Simulation summary

According to DFT-r2SCAN, a neutral missing Rb atom (10-fold site) in Rb5CoTeO2 (space group P4/mmm, #123) (36-atom host supercell) has a total magnetization of the cell of 9 μ_B and a maximum local spin moment of 1.917 μ_B. At the DFT-r2SCAN level, Pb substituting for Al (next to 3 C) in Al6C3N2 (space group R-3m) (1 in 18) (remark: doubtful: the moment doesn't fit the electron count, so bands are partly filled on this k-mesh) shows a total magnetization of the cell of 0.625 μ_B and a maximum local spin moment of 0.013 μ_B. According to TM, a neutral missing Na atom in NaGaBr4 (space group Pnma, #62) (24-atom host supercell) has a total magnetization of the cell of 1.002 μ_B and a maximum local spin moment of 0.124 μ_B. According to r2SCAN+rVV10, Cl substituting for O (3-fold site) in Na2CoSnO4 (space group P2/m) (1 in 16) has a total magnetization of the cell of 11.06 μ_B and a maximum local spin moment of 2.573 μ_B. At the PBEsol+SOC level, substitutional N on the O site in SrIn2O4 (space group Fd-3m, #227) (1/16 substitution) shows a total magnetization of the cell of 0.999 μ_B, a maximum local spin moment of 0.517 μ_B and a max. abs. orbital moment on a single atom of 0.008 μ_B. According to mTASK, substitutional P on the S site (site 3 of 4) in KYGeS4 (space group P21, #4) (1/16 substitution) has a total magnetization of the cell of 1 μ_B and a maximum local spin moment of 0.342 μ_B. At the MGGAC level, a neutral Zr interstitial in ZrVAt6 (space group P-31m) (24-atom cell) shows a total magnetization of the cell of 8.982 μ_B and a maximum local spin moment of 2.603 μ_B. According to MGGAC, substitutional Si on the As site (site 1 of 2) in Cd2Ge2PAs3 (space group C2, #5) (1/12 substitution) has a total magnetization of the cell of 0.999 μ_B and a maximum local spin moment of 0.192 μ_B. At the rVV10 level, substitutional Ge on the O site (site 1 of 3) in α-MoO3 (space group Pnma, #62) (dopant: Ge, 4.17%) (remark: doubtful: the cell isn't fully relaxed) shows a total magnetization of the cell of 0.143 μ_B and a maximum local spin moment of 0.027 μ_B. At the DFT (LDA) level, Sb substituting for Se in a sheet of HgTeSe2 (1 in 24) (remark: doubtful) shows a total magnetization of the cell of 0.006 μ_B and a maximum local spin moment of 0.001 μ_B. According to vdW-DF-cx, substitutional Sb on the In site in Ni3In (space group P63/mmc, #194) (1/6 substitution) (remark: doubtful) has a total magnetization of the cell of 0.018 μ_B. According to r2SCAN+rVV10, Mo substituting for V (site 1 of 4) in V2O3F3 (space group P1) (1 in 12) has a total magnetization of the cell of 7 μ_B and a maximum local spin moment of 0.771 μ_B.